Calculated properties

DFT-LDA gives rhombohedral LiO2 (R-3m) a cell volume V (hexagonal axes, Z = 3) of 74.70 Å³ and a volume per atom of 8.300 Å³.